First-principles data

When orthorhombic RbTlCl [No. 51] is calculated with r2SCAN+rVV10, the unit cell volume is 373.0 Å³ and the number of formula units Z is 4.
We ran r2SCAN+U on LiNbO3-type manganese metastannate and found that its unit cell volume (hexagonal axes, Z = 6) is 354.3 Å³.
When Sn2LaNbO6 [C2/m] is calculated with MACE-MPA-0 (machine-learned potential), the unit cell volume (Z = 2) is 321.4 Å³ and the volume per atom is 16.07 Å³.
We ran DFT (r2SCAN) on orthorhombic Sr$_4$NiAu [No. 26] and found that its unit cell volume (Z = 2) is 399.2 Å³.
We ran DFT (r2SCAN) on tetragonal Ti$_2$Fe$_5$AlB$_2$ [No. 127] and found that its unit cell volume (20 atoms) is 215.0 Å³.
When monoclinic HfZrSeS$_5$ [No. 6] is calculated with rev-vdW-DF2, the unit cell volume is 168.8 Å³ and the number of formula units Z is 1.
When hexagonal Ti$_2$PSe$_2$ [No. 186] is calculated with DFT (r2SCAN), the unit cell volume is 398.0 Å³ and the number of atoms in the cell is 20.
When orthorhombic C$_2$H$_6$IAs [No. 61] is calculated with r2SCAN+D3(BJ), the unit cell volume (Z = 8) is 1113 Å³.
We ran r2SCAN+U on orthorhombic Cs$_2$V$_2$HBr$_5$ [No. 38] and found that its unit cell volume (20 atoms) is 618.4 Å³.
When Ba3SrTaNbO9 [P3m1] is calculated with hybrid DFT (HSE06), the unit cell volume (Z = 1) is 233.9 Å³.
When Mg2Hg2Te3Se [Fmm2] is calculated with DFT (r2SCAN), the unit cell volume is 1050 Å³ and the number of atoms in the cell is 32.
When cubic MgAg$_2$Cd [No. 225] is calculated with MACE-MPA-0 (machine-learned potential), the unit cell volume (16 atoms) is 302.1 Å³.
When rhombohedral Bi$_6$CdTe$_4$ [No. 166] is calculated with r2SCAN+rVV10, the unit cell volume (hexagonal axes) is 1112 Å³ and the number of formula units Z is 3.
When rhombohedral MgZn$_3$S$_2$Se$_2$ [No. 160] is calculated with MACE-MPA-0 (machine-learned potential), the unit cell volume (hexagonal axes) is 438.8 Å³ and the number of atoms in the cell is 24.
We ran revPBE on monoclinic sodium plumbite [No. 15] and found that its unit cell volume is 435.6 Å³ and its number of formula units Z is 4.
We ran r2SCAN+U+rVV10 on monoclinic Hg$_2$MnI$_6$ [No. 13] and found that its unit cell volume (Z = 2) is 723.1 Å³.